a-Si₄N₂O₅, native oxygen interstitial (Oᵢ), mean over sites by hybrid DFT (HSE06) (remark: this method missed its lab check in oxides; a learned potential made the glass; HSE06 spreads holes too much in silica; only 1 of 6 sites gave a value) -> vertical trap level above the valence band edge for q = -1 → 0 0.60 eV, vertical trap depth below the conduction band edge for q = -1 → 0 4.72 eV, vertical trap level above the valence band edge for q = -2 → -1 1.06 eV, vertical trap depth below the conduction band edge for q = -2 → -1 4.01 eV
P42/mnm GeO2(100) on P42/ncm AuI(001) by r2SCAN+rVV10 -> separation work 0.247 J/m^2, shortest interatomic distance across the interface 3.28 Å, dipole potential step across the interface 0.534 eV
trigonal Ba₃MoO₉Sc₂ in P-3m1, no. 164 by DFT (r2SCAN) -> one-dimensional rms displacement of Ba atoms at 0 K 0.036 Å, one-dimensional rms displacement of Sc atoms at 0 K 0.039 Å, one-dimensional rms displacement of Mo atoms at 0 K 0.030 Å, one-dimensional rms displacement of O atoms at 0 K 0.060 Å
orthorhombic CdPbRb₂ in Cmcm, no. 63 by DFT (r2SCAN) -> VB1–VB2 splitting 0.38 eV
Na2UTiO6 in R3 by hybrid DFT (HSE06) -> theoretical minimum direct energy gap 4.09 eV, theoretical band gap including spin-orbit coupling 3.62 eV, theoretical min. direct gap (incl. SOC) 3.66 eV
monoclinic Al₃Cd₂GaSe₈ in C2, no. 5 by hybrid DFT (HSE06) -> ΔHf -0.9 eV/atom
Gd0.375Ca0.625TiO3 in Pnma, random alloy by hybrid DFT (HSE06) -> theoretical energy band gap 0.8 eV
Cr2MnCo in P4mm by DFT (r2SCAN) -> average Bader charge of Cr 0.23 e, average Bader charge of Mn 0.19 e, average Bader charge of Co -0.66 e
monoclinic Cl₆Cs₅Na in C2/m, no. 12 by r2SCAN+rVV10 -> volume per atom 38 Å^3/atom
triclinic Ga₂MnSTe₃ in P1, no. 1, at 600 K by r2SCAN+rVV10 -> lattice thermal conductivity along the a axis within a single 100 nm grain 1.4 W/m·K, b-axis κph within one 100 nm crystallite 1.4 W/m·K, intragranular κ_lat along the c axis (grain size 100 nm) 1.7 W/m·K
Y3RuIn5 in P-62m by DFT (r2SCAN) -> volume-specific absorption cross-section σ_abs/V of a small sphere in H₂O (400–700 nm) 13 μm²/μm³, volume-specific absorption cross-section σ_abs/V of a small sphere in H₂O (700–1350 nm) 6.6 μm²/μm³
orthorhombic BiS₃Sb in Pnma, no. 62, bismuth vacancy diffusion, ion charge: 3, path: the easiest by HSE06 on a learned potential's paths -> Em 1.38 eV
a-Hf₂₂.₉Ti₆.₂Al₅.₁O₆₅.₈ by r2SCAN+rVV10 (remark: a learned potential made the glass) -> density 7.895 g/cm3, elastic modulus 152.989 GPa, average cation CN 6.145, average bond distance 2.052 Å, formation energy -3.587 eV/atom
cubic MgPd₂Sn in Fm-3m, no. 225 by DFT (r2SCAN) -> minimum plasma energy over polarizations 7.56 eV, principal plasma energy ratio ħω_p,mid/ħω_p,max 1, α_sol (flat surface) 29 %, light transmittance τv of a layer of thickness 10 nm under daylight illumination 74 %, plasmonic FOM (−Re ε/Im ε) at 633 nm 2.30, optical reflectivity at a wavelength of 633 nm 74 %
monoclinic As₂Ni₅O₁₂(100) slab in C2/m, no. 12, slab: large by RPBE (remark: relaxed again to a volume 10% larger than its try's) -> RPBE adsorption energy of Cl 0.27 eV
monoclinic AlNaO₃Rb₂ in C2/m, no. 12 by DFT (r2SCAN) -> ΔHf -2.1 eV/atom